Computed values

We ran GGA-PBEsol on K2ScTlCl6 in No. 146 (R3-type order, 30% pairs of dissimilar atoms) and found that its volume is 30.4 Å³/atom. When S2I2O11 in No. 14 is calculated with r2SCAN+rVV10, the formation energy is -0.81 eV/atom. We ran r²SCAN on Mg2Cu2In in No. 127 and found that its width of hyperbolic range is 0.00 eV and its mean interband ε2 from 800 to 2500 nm is 62. We ran GGA-PBEsol on NdRh6Ge4 in No. 187 (P = 16 GPa) (remark: 4f levels left out) and found that its theoretical band gap is 0.00 eV. When Te incorporated on the Sb sublattice at the InAs-on-GaSb(001) interface (1.33×10¹⁴ cm⁻²) is calculated with r²SCAN, the segregation energy (from the interior of GaSb) is -0.18 eV. When Ti2Ir2In in No. 127 is calculated with r²SCAN, the unscreened plasma energy of free electrons is 3.78 eV, the least unscreened plasma energy over polarisations is 3.30 eV, the lowest plasmon is 13.00 eV, the sunlight absorbed by an opaque piece is 43 %, the daylight through a 10 nm film is 14 % and the width of hyperbolic range is 0.00 eV. When triclinic BiNiO3 is calculated with r2SCAN+U, the effective density of valence states at 300 K is 1.8e+20 per cm³, the distance to the next valence band of its spin is 0.13 eV and the distance to the valence top of the other spin is 0.04 eV. We ran r2SCAN+rVV10 on C7H7N2O8Pr in No. 2 and found that its formation energy is -1.01 eV/atom. We ran rev-vdW-DF2 on skippenite (Bi2Se2Te) in R-3m (+3% biaxial strain in the (11-20) plane) (remark: doubtful) and found that its hole mass (harmonic mean over directions) is 0.307 m_e. When BaSrGa2Se5 in No. 14 is calculated with r²SCAN, the theoretical least direct gap is 2.14 eV. When RbKNiH6 in P3m1 is calculated with r2SCAN+rVV10 shifted to the HSE06 gap, the onset of direct absorption at 1 per μm is 4.36 eV, the theoretical onset above band gap is 0.07 eV, the onset of direct absorption at 10 per μm is 4.67 eV, the direct absorption at 589 nm is 0.00 per μm and the efficiency of an ideal solar cell 0.5 μm thick by direct absorption is 0.0 %. When half-Heusler NbRhSn is calculated with HSE06 + spin-orbit coupling, the undoped Seebeck coefficient (900 K) is -294 μV/K. We ran GGA-PBEsol on In6GaP2Sb5 in R3m and found that its volume is 31.1 Å³/atom. When NiSeO4 in No. 63 is calculated with r2SCAN+U, the bulk modulus is 83 GPa. We ran r2SCAN+rVV10 on GaPaTe in No. 139 and found that its nearest neighbours (Ga–Ga) is 2.95 Å, its nearest neighbours (Ga–Pa) is 2.99 Å and its nearest neighbours (Pa–Te) is 3.10 Å. We ran r²SCAN on BaNiAgP in No. 129 and found that its permittivity at 633 nm (ε1) is -1.2 and its permittivity at 633 nm (ε2) is 8.8. When Ta3Ni2Pt3 in No. 71 is calculated with r²SCAN, the theoretical band gap with spin-orbit coupling is 0.00 eV. When PbSn(PO4)2 in No. 14 is calculated with HSE, the theoretical least direct gap is 5.74 eV, the theoretical band gap with spin-orbit coupling is 5.44 eV and the theoretical least direct gap with spin-orbit coupling is 5.46 eV. When CeAl2 in No. 227 is calculated with r²SCAN, the interband ε2 (0.5 eV) is 81, the interband ε2 (0.75 eV) is 71, the interband ε2 (1 eV) is 48, the interband ε2 (1.25 eV) is 41, the interband ε2 (1.5 eV) is 25 and the interband ε2 (2 eV) is 21. We ran r²SCAN on Ba2CaOsO6 in No. 225 and found that its reflectance (450 nm) is 23 %, its reflectance (550 nm) is 18 %, its reflectance (633 nm) is 16 % and its reflectance (650 nm) is 15 %. We ran r2SCAN with HSE06 band edges on a v_Sr center in SrMgSbF in No. 129 (at the allowed chemical potentials that minimize its formation energy) and found that its formation energy with Fermi level at valence band top (charge 0) is 3.18 eV, its formation energy with Fermi level at valence band top (charge -1) is 3.21 eV and its formation energy with Fermi level at valence band top (charge -2) is 3.34 eV. When PtSn2Bi2Se2 in C2/m is calculated with r2SCAN+rVV10, the field gradient Vzz (Sn) is -26.3 ×10²¹ V/m², the field gradient's asymmetry (Sn) is 0.33, the field gradient Vzz (Bi) is 58.8 ×10²¹ V/m², the field gradient's asymmetry (Bi) is 0.16, the quadrupole coupling size (Bi) is 600 MHz and the highest NQR line (Bi) is 99.8 MHz. When geikielite (MgTiO3) in R-3 is calculated with HSE, the theoretical band gap is 5.30 eV. In the lab, MgTiO3 (R-3) shows a band gap of 3.7 eV (geikielite). When LaRhIrO6 in No. 163 is calculated with r²SCAN, the sizes of spin moments (with spin-orbit coupling, Rh) is 0.36 μB, the sizes of spin moments (with spin-orbit coupling, Ir) is 0.80 μB and the sizes of spin moments (with spin-orbit coupling, O) is 0.16 μB. When Sc6P5Cl in No. 12 is calculated with r²SCAN, the absorption of a small sphere in water (400 to 700 nm) is 12 μm²/μm³ and the absorption of a small sphere in water (700 to 1350 nm) is 12 μm²/μm³. When the (210) surface of Sr6ZrO8 in Fm-3m (ending in O over 2 Sr (out of Sr2ZrO2) and O, from the bulk band edges) is calculated with HSE, the surface electron affinity is -0.49 eV. We ran r²SCAN on CrMnIrGe in No. 216 and found that its theoretical band gap is 0.00 eV. We ran r²SCAN on VPtB in No. 63 and found that its field gradient Vzz (V) is 1.72 ×10²¹ V/m², its field gradient's asymmetry (V) is 0.07, its quadrupole coupling size (V) is 2.16 MHz and its highest NQR line (V) is 0.464 MHz. When conduction-band electrons in SrSnF4 in No. 129 is calculated with HSE06 + spin-orbit coupling, the Seebeck coefficient at 300 K (doping 1e+18 per cm³) is -573 μV/K, the Seebeck coefficient at 300 K (doping 1e+19 per cm³) is -375 μV/K, the Seebeck coefficient at 300 K (doping 1e+20 per cm³) is -178 μV/K and the Seebeck coefficient at 300 K (doping 1e+21 per cm³) is -29 μV/K. When Y2HfPt9 in P4/mmm is calculated with r²SCAN, the resistivity times mean free path along worst axis is 18.3 ×10⁻¹⁶ Ω m². We ran r²SCAN on huntite (CaMg3(CO3)4) and found that its gap slope with pressure is 17.4 meV/GPa, its theoretical gap slope with log volume is -1.82 eV, its theoretical least direct gap slope with log volume is -1.94 eV and its hydrostatic bulk modulus is 105 GPa. When CaSi2B2O8 in P-1 is calculated with r2SCAN shifted to the HSE06 gap, the onset of direct absorption at 1 per μm is 8.64 eV, the theoretical onset above band gap is 0.62 eV, the onset of direct absorption at 10 per μm is 9.18 eV, the direct absorption at 589 nm is 0.00 per μm and the efficiency of an ideal solar cell 0.5 μm thick by direct absorption is 0.0 %.